Computed values

With r²SCAN, we obtain for Ce₃GeO₈ (space group I4̄2m, No. 121) an E_hull of 54 meV atom⁻¹, a cohesive energy of 6.40 eV atom⁻¹ and a density of 6.58 g/cm^3.
With r2SCAN+rVV10, we obtain for BaSeF (space group C2/m) an E_hull of 0.0 meV atom⁻¹, a cohesive energy of 4.89 eV atom⁻¹ and a density of 5.40 g/cm^3.
With r2SCAN+rVV10, we obtain for Rb₃Tl₂Br₉ (space group P3̄m1, No. 164) an E_hull of 16 meV atom⁻¹, a cohesive energy of 2.68 eV atom⁻¹, a density of 4.82 g/cm^3 and an energy of formation including the spin-orbit interaction of -1.204 eV atom⁻¹.
With r2SCAN+rVV10, we obtain for C₆H₁₁Cd₂Cl₅N₂O₃ (space group P1̄, No. 2) an E_hull of 146 meV atom⁻¹, a cohesive energy of 4.09 eV atom⁻¹ and a density of 2.54 g/cm^3.
Calculations on Y₂O₂(CN₂) (space group P3̄m1, No. 164) with r²SCAN yield an E_hull of 0.0 meV atom⁻¹, a cohesive energy of 6.84 eV atom⁻¹ and a density of 4.26 g/cm^3.
In experiments on CuO (C2/c), the cohesive energy is 744.8 kJ/mol (298.15 K, atomisation enthalpy at 298 K) and the density is 6.4 g/cm³ (293 to 298 K). Calculations on CuO (space group P42/mmc) with r²SCAN yield an E_hull of 9 meV atom⁻¹, a cohesive energy of 4.13 eV atom⁻¹ and a density of 6.14 g/cm^3.
Calculations on Co₃Se₄O₁₀Cl₂ (space group C2/m, No. 12) with r2SCAN+U yield an E_hull of 0.0 meV atom⁻¹ and a density of 4.21 g/cm^3.
With r2SCAN+rVV10, we obtain for KTl₂SnBr₆ (space group P2₁/c, No. 14) an E_hull of 69 meV atom⁻¹, a cohesive energy of 2.86 eV atom⁻¹, a density of 5.13 g/cm^3 and an energy of formation including the spin-orbit interaction of -1.018 eV atom⁻¹.